compound; symmetry; method; incompressibility [GPa]
Mg3Sb2Se6; C2/m, No. 12; r2SCAN; 43